DFT results

OV⁰ in 3C-SiC with back C at (−0.6, −0.6, −2)% strain / r2SCAN / zero-phonon transition energy 1.364 eV / Huang-Rhys (HR) factor S 1.45 / τ_rad 22.7 ns
OV⁰ in 3C-SiC with cap Ge+Ge and back C at (−2, −2, −2)% strain / ΔSCF r2SCAN / zero-phonon transition energy 1.220 eV
hBN with C on B(0,-1) B(1,-1) B(1,1) N(0,-2) N(0,0) N(1,0) at (+2.5, +2.5)% strain / ΔSCF with r2SCAN (spin-purified singlet) / zero-phonon transition energy 1.691 eV